DFT results

Formula  Space group  Theory  Result
TaVOs  P3m1  PBEsol with the coupling to phonons  Sommerfeld constant γ 3.90 mJ/(mol K²)
Li2SnBi  P4/mmm  r2SCAN+rVV10  D_calc 6.40 g/cm^3; ΔE vs. competing phases 51 meV per atom; cohesive energy (E_coh) 2.68 eV per atom; DOS(E_F) 0.28 per eV per atom